According to r²SCAN+rVV10, Ag3IrBr8 (R-3m) has a N(EF) of 0.85 per eV per atom.
At the DFT-r2SCAN level, Sc2Ni2Rh4P (I4/mmm, No. 139) (remark: metallic, and in good metals electrons carry most of the heat) shows a Pugh's ratio B/G of 3.91, a P-wave velocity VP of 5.52 km/s, a shear-wave speed cs of 2.41 km/s, an average sound speed v_avg of 2.72 km/s, a T_Debye of 333 K and an amorphous limit of the lattice thermal conductivity of 0.97 W m-1 K-1.
At the DFT-PBEsol level, ZnPtAl5 (P4/mmm, No. 123) shows a lowest zone-center optical phonon frequency (negative if imaginary) of 83.87 1/cm, a ρph(300 K) in the ab plane of 12.43 micro-ohm cm, a phonon contribution to the c-axis resistivity at room temperature of 16.32 micro-ohm cm, an electron-phonon mass enhancement parameter λ of 0.658 and an electron mean free path at room temperature of 7.057 nm.
According to DFT-HSE06, Rb3U2O7 (Cmcm, No. 63) has a largest unsigned sphere-projected magnetic moment among uranium sites of 0.82 μ_B.
At the r²SCAN+U level, Sr2CeUO6 (P21/c) shows an effective mass of electrons at an angle of 16° to the crystallographic c axis of 2.0 m₀, an electron effective mass along [010] of 2.7 m₀ and a conduction-band effective mass 16° off the bc-plane normal of 3.0 m₀.
At the DFT-r2SCAN level, BaMgTe2O7 (Ama2, No. 40) shows a total (electronic + ionic) dielectric constant of 14.
According to DFT-r2SCAN, MgCu3 (P6_3/mmc, No. 194) has a width of the hyperbolic frequency range of 0.00 eV and an avg. Im ε_inter for λ from 800 to 2500 nm of 27.
According to TM, MgCo2Zn3Si2 (P3m1, No. 156) (remark: doubtful: it includes the strain energy of another functional's geometry) has a formation energy per atom of -0.3 eV per atom.
According to r²SCAN+U shifted to the HSE06 gap, CsBe2TiF8 (P-1) has a direct optical absorption onset E_onset at 1 μm⁻¹ of 6.92 eV, a calculated absorption onset energy minus bandgap of 3.48 eV, a direct optical absorption onset E_onset at 10 μm⁻¹ of 8.12 eV, an α_dir(589 nm) of 0.00 per μm and an ideal solar cell efficiency for a 0.5 μm thick absorber with direct absorption only of 0.0 %.
At the DFT-r2SCAN level, La2Pt4AuGe3 (P-4m2) shows an intensity reflection coefficient at 450 nm of 44 %, an intensity reflection coefficient at 550 nm of 45 %, an intensity reflection coefficient at 633 nm of 47 % and an intensity reflection coefficient at 650 nm of 51 %.
According to PET-MAD-S 1.6 (machine-learned potential), Cd2PtAg (P4/mmm, No. 123) has a lowest zone-center optical phonon frequency (negative if imaginary) of 65.49 1/cm.
At the DFT-r2SCAN level, V12Ga3Sn (Pmmm, No. 47) shows a d ln μ/d ln V of the magnetic moment μ of 5.12 and a K of 135 GPa.
At the DFT-r2SCAN level, a (10-11)-oriented RhSn4 surface (P3_121, No. 152) (top layer Sn, then 2 Sn) shows a work function of 4.2 eV.
According to r²SCAN+rVV10 shifted to the HSE06 gap, TlGeIBr2 (Cm, No. 8) has a long-wavelength refractive index of 2.60, an electronic dielectric constant of 6.78, a n at 589 nm of 2.94, a birefringence in the long-wavelength limit of 0.305, a birefringence at 589 nm of 0.451 and a direct optical absorption onset E_onset at 1 μm⁻¹ of 1.13 eV.
According to r²SCAN+rVV10, the (100) surface of CdAs2 (I4122) (ending in As over 2 Cd, from the bulk band edges) has a surface electron affinity of 4.7 eV.
According to DFT-r2SCAN, Ba2YCu2F11 (P3_2, No. 145) has a shortest Cu–F bond length of 1.86 angstrom, a shortest Y–F bond length of 2.14 angstrom and a shortest Ba–F bond length of 2.59 angstrom.